According to DFT (r2SCAN), MgZr4Cu in No. 123 has a conventional cell volume (Z = 1) of 127.6 Å³.

According to r²SCAN+rVV10, NaAgCdSe2 in P3m1 has a conventional cell volume of 117.7 Å³ and a number of atoms in the cell of 5.

According to PET-OMat-S (machine-learned potential), InGaAs2 in No. 8 has a conventional cell volume of 638.0 Å³, a number of formula units Z of 6 and a volume per atom of 26.58 Å³.

According to hybrid DFT (HSE06), Ga2AlN2As in No. 156 has a conventional cell volume of 86.17 Å³ and a number of formula units Z of 1.

According to DFT-PBEsol, SrN6 in No. 11 has a conventional cell volume of 196.2 Å³ and a number of atoms in the cell of 14.

According to rVV10, Sn3S4Te2 in No. 156 has a conventional cell volume (Z = 1) of 239.6 Å³ and a volume per atom of 26.62 Å³.

According to r²SCAN+rVV10, BaP4 in No. 119 has a conventional cell volume of 528.8 Å³, a number of formula units Z of 4 and a volume per atom of 26.44 Å³.

According to hybrid DFT (HSE06), GaAl3SbAs3 in No. 25 has a conventional cell volume of 195.1 Å³, a number of formula units Z of 1 and a volume per atom of 24.39 Å³.

At the DFT (r2SCAN) level, Cu6SnMoS8 in No. 216 shows a conventional cell volume of 1257 Å³, a number of atoms in the cell of 64 and a volume per atom of 19.65 Å³.

At the MACE-MPA-0 (machine-learned potential) level, ScZrNO2 in No. 24 shows a conventional cell volume of 257.8 Å³ and a number of atoms in the cell of 20.

At the r²SCAN-L level, In2S in P-3m1 shows a conventional cell volume (Z = 1) of 78.28 Å³ and a volume per atom of 26.09 Å³.

At the r²SCAN+D3(BJ) level, Zn2BrCl3 in No. 42 shows a conventional cell volume of 1202 Å³, a number of atoms in the cell of 48 and a volume per atom of 25.05 Å³.

At the optB88-vdW level, wolframite-type MgWO4 shows a conventional cell volume (12 atoms) of 133.4 Å³.

At the hybrid DFT (HSE06) level, niningerite (MgS) shows a conventional cell volume (Z = 4) of 140.2 Å³.

According to DFT-PBE, KSnF5 in No. 63 has a conventional cell volume (28 atoms) of 533.7 Å³ and a volume per atom of 19.06 Å³.

At the r²SCAN+D3(BJ) level, CsRbAu2H6 in I-4m2 shows a conventional cell volume (20 atoms) of 338.0 Å³.

At the SevenNet-l3i5 (machine-learned potential) level, Mn2PtNi9 in No. 65 shows a conventional cell volume (24 atoms) of 274.1 Å³.

At the DFT (r2SCAN) level, thorite (ThSiO4) shows a conventional cell volume (24 atoms) of 323.5 Å³.

According to DFT-PBE, Bi2FeScO6 in No. 146 has a conventional cell volume (hexagonal axes, Z = 3) of 407.3 Å³.

At the vdW-DF2 level, Sc3BiSeTe5 in Cm shows a conventional cell volume (Z = 2) of 680.2 Å³.

According to SevenNet-0 (machine-learned potential), Sr2ZrSnO6 in No. 87 has a conventional cell volume (20 atoms) of 281.6 Å³ and a volume per atom of 14.08 Å³.

According to DFT (r2SCAN), Li2MgSi in No. 216 has a conventional cell volume (Z = 4) of 257.3 Å³ and a volume per atom of 16.08 Å³.

At the PET-OMat-S (machine-learned potential) level, Hf2WSi3C6 in No. 156 shows a conventional cell volume of 153.2 Å³ and a number of atoms in the cell of 12.

According to PET-MAD-S 1.6+D3(BJ) (machine-learned potential), C3H5Cl5NNb in No. 33 has a conventional cell volume (60 atoms) of 1045 Å³ and a volume per atom of 17.42 Å³.

At the DFT (r2SCAN) level, Y12Cu5Sn in No. 71 shows a conventional cell volume of 935.3 Å³ and a number of formula units Z of 2.

At the DFT (r2SCAN) level, CsLiFeCrV2O9 in No. 11 shows a conventional cell volume (30 atoms) of 449.1 Å³.

At the DFT (r2SCAN) level, SrFeNiP2 in No. 119 shows a conventional cell volume (10 atoms) of 171.6 Å³.

At the DFT (r2SCAN) level, Sr3CaHg2Ge2 in No. 115 shows a conventional cell volume (8 atoms) of 228.5 Å³.

According to DFT (r2SCAN), Ag2Cu2AlInGa2Se4Te4 in No. 5 has a conventional cell volume of 857.8 Å³ and a number of formula units Z of 2.

At the r²SCAN+D3(BJ) level, TiSn5In2O2 in I4/mmm shows a conventional cell volume of 450.3 Å³ and a number of formula units Z of 2.

According to DFT (r2SCAN), Sr8Mg2Au in No. 12 has a conventional cell volume (Z = 2) of 943.8 Å³.

According to DFT (r2SCAN), Na2TiO3 in No. 12 has a conventional cell volume of 265.0 Å³ and a number of formula units Z of 4.